- CuAuZn₂ (space group Pmmn): r²SCAN ρ × λ (worst axis) 9.37 ×10⁻¹⁶ Ω m²
- LuMo6Se8 (space group R-3): r²SCAN ρ × λ (worst axis) 106 ×10⁻¹⁶ Ω m²
- LaPdGa₁₁ (space group C2/m): r²SCAN ρ × λ (worst axis) 15.6 ×10⁻¹⁶ Ω m²
- Ba₂PdIn₄Ga₃ (space group P4̄m2): r²SCAN ρ × λ (worst axis) 33.1 ×10⁻¹⁶ Ω m²
- UCo₃ (space group R3̄m): r²SCAN ρ × λ (worst axis) 20.9 ×10⁻¹⁶ Ω m², current spin polarization 57 %
- La₄InGe₂ (space group I4̄2d): r²SCAN ρ × λ (worst axis) 43.1 ×10⁻¹⁶ Ω m²
- Y5Ru2Rh (space group I4/mcm): r²SCAN ρ × λ (worst axis) 37.8 ×10⁻¹⁶ Ω m²
- Y₄PSeS₂ (space group P2/m): r²SCAN ρ × λ (worst axis) 23.1 ×10⁻¹⁶ Ω m²
- Sc₅Ir₄Al (space group P4/mmm): r²SCAN ρ × λ (worst axis) 34.6 ×10⁻¹⁶ Ω m², current spin polarization 13 %
- La₃Ag₄P₄O₂ (space group I4/mmm): r²SCAN ρ × λ (worst axis) 446 ×10⁻¹⁶ Ω m²
- LaCoBN (space group P4/nmm): r²SCAN ρ × λ (worst axis) 35.7 ×10⁻¹⁶ Ω m²
- Ta₃Rh₃Pd₂ (space group Pmmm): r²SCAN ρ × λ (worst axis) 17.8 ×10⁻¹⁶ Ω m²
- ZrW₃Fe₈ (space group P3m1): r²SCAN ρ × λ (worst axis) 21.2 ×10⁻¹⁶ Ω m², current spin polarization -25 %
- Pt₃Rh₂Se₁₀ (space group P3̄m1): r²SCAN+rVV10 ρ × λ (worst axis) 226 ×10⁻¹⁶ Ω m²
- MnPd₆Pt₂ (space group C2/m): r²SCAN ρ × λ (worst axis) 12.3 ×10⁻¹⁶ Ω m²
- Pd₁₄AgGe (space group Amm2): r²SCAN ρ × λ (worst axis) 18.1 ×10⁻¹⁶ Ω m², current spin polarization 1 %
- Sc₂RhSi₃ (space group Cm): r²SCAN ρ × λ (worst axis) 19.2 ×10⁻¹⁶ Ω m²
- PdAu3Ga2 (space group C2/m): r²SCAN ρ × λ (worst axis) 17.9 ×10⁻¹⁶ Ω m²
- Sc2InSn (space group P4/mmm): r²SCAN ρ × λ (worst axis) 18.1 ×10⁻¹⁶ Ω m²
- BaPdAuSn2 (space group P4/nmm): r²SCAN ρ × λ (worst axis) 58.6 ×10⁻¹⁶ Ω m²
- YPt5 (space group P6/mmm): r²SCAN ρ × λ (worst axis) 13.3 ×10⁻¹⁶ Ω m²
- Ca₂Ni₂Al₃ (space group C2/m): r²SCAN ρ × λ (worst axis) 24.9 ×10⁻¹⁶ Ω m²
- Sr5Mg4Zn (space group P4/mmm): r²SCAN ρ × λ (worst axis) 17.2 ×10⁻¹⁶ Ω m²
- Cu₃AuZn₆ (space group P2₁/m): r²SCAN ρ × λ (worst axis) 11.6 ×10⁻¹⁶ Ω m²
- RuIr₅ (space group Cmmm): r²SCAN ρ × λ (worst axis) 5.50 ×10⁻¹⁶ Ω m²
- Ti₈MoSi₂ (space group C2/m): r²SCAN ρ × λ (worst axis) 27.1 ×10⁻¹⁶ Ω m²
- Y₄IrPd₂ (space group R3̄m): r²SCAN ρ × λ (worst axis) 25.3 ×10⁻¹⁶ Ω m²
- Sr3Rh7Zn2 (space group R-3m): r²SCAN ρ × λ (worst axis) 46.5 ×10⁻¹⁶ Ω m²
- Li4Sc3US8 (space group R-3m): r²SCAN ρ × λ (worst axis) 302 ×10⁻¹⁶ Ω m², current spin polarization 93 %
- Pt2Au2Zn3 (space group C2/m): r²SCAN ρ × λ (worst axis) 14.7 ×10⁻¹⁶ Ω m²
- Hf₄GeAs₇ (space group Pm): r²SCAN ρ × λ (worst axis) 210 ×10⁻¹⁶ Ω m²
- CaZrRuO₆ (space group P3̄1c): r²SCAN ρ × λ (worst axis) 84.6 ×10⁻¹⁶ Ω m², current spin polarization 100 %